Computed values

Formula  Symmetry  Method  Remark  Result
Pu₂ZnPd₃  R3̄m  DFT-PBEsol  another spin order may be lower  total magnetic moment 11.56 μB per formula unit
ZrRhPdCo  Pmmm  DFT-PBEsol  another spin order may be lower  magnetic moment per formula unit 1.43 μB
Y5RhAu9  Cm  DFT-r2SCAN  -  net moment 0.00 μB/formula unit
D03 Fe3Ga  Fm-3m  LDA (VWN)  -  magnetic moment 5.70 μB per formula unit
Mg₃Si₂Se₆  P3̄1c  r²SCAN+rVV10  -  net magnetic moment 0.00 μB/formula unit
B2O3  P32  PBE0  -  net magnetic moment 0.00 μB/formula unit
K₂FeRuO₆  R3m  rSCAN  another spin order may be lower  net magnetic moment per f.u. 1.79 μ_B
RbLaRu₄As₄  P4/mmm  DFT-PBE  -  total spin moment 0.00 μB/formula unit
CaLuNi₂As₂  P6₃/mmc  DFT-r2SCAN  -  magnetic moment 0.00 μB/formula unit
LiRuSe₂  Cm  DFT-r2SCAN  -  magnetic moment 0.00 μB/formula unit
CsRhF5  Imma  DFT-r2SCAN  -  net magnetic moment per f.u. 0.00 μ_B
Sr₂MnTl₂O₆  I4/mmm  PBE+U  -  net moment per formula unit 0.00 μB
Cs₂Rb₂Fe₃O₅  P1̄  PBE+U  -  total spin moment 0.00 μB per formula unit
Ba₂CuTeO₆  C2/m  vdW-DF2  it relaxed far from the starting structure; in its own antiferromagnetic order  magnetic moment 0.00 μB per formula unit
AcPaO₄  Pmmn  DFT-r2SCAN  -  magnetic moment per formula unit 0.00 μB
Tl₃AmS₃  P2₁/m  r²SCAN+rVV10  -  total spin moment 6.00 μB per formula unit
RaFeF₆  C2/m  r²SCAN+U  -  net magnetic moment 4.0 μB per formula unit
Ag₁₆GaAl₇B₈O₃₂  I4̄  DFT-HSE06  -  net moment per formula unit 0.00 μB
tetragonal InTe  -  DFT-r2SCAN  -  magnetic moment 0.00 μB/formula unit
InTaN2  I-42d  DFT-r2SCAN  -  net magnetic moment 0.00 μB/formula unit
CrP  I4/mmm  DFT (LDA)  -  magnetic moment per formula unit 0.00 μB
MoRu  Pm-3m  vdW-DF-cx  -  magnetic moment per formula unit 0.00 μB
Co₂B₂O₃Se₃  P1̄  r²SCAN+rVV10  the magnetic order is undecided  magnetic moment per formula unit 0.23 μB
Ga₂TiBr₆  P6₃mc  r²SCAN+D4  -  net magnetic moment 0.00 μB per formula unit
Ta₃B  P4/mbm  DFT-r2SCAN  -  magnetic moment 0.00 μB/formula unit
Ba₇EuZr₂Ti₆O₂₄  R3m  HSEsol  the magnetic order is undecided  net moment per formula unit 7.00 μB
Fe₂CoNi  Cm  DFT-PBE  another spin order may be lower  total magnetic moment 7.41 μB/formula unit
AsCl₅  Pmmn  rev-vdW-DF2  -  total magnetic moment per formula unit 0.00 μB
MgCr2O4  Fd-3m  rVV10  in its own antiferromagnetic order  total magnetic moment per formula unit 0.00 μB
Li2Mn3CuAs3  Pmmn  DFT-r2SCAN  -  magnetic moment per formula unit 0.00 μB
Sr₂RuBiO₆  Fm3̄m  DFT-PBEsol  not the ground state  total spin moment per formula unit 2.99 μB
ZrNbSi  P4/nmm  DFT-r2SCAN  -  total spin moment 0.00 μB per formula unit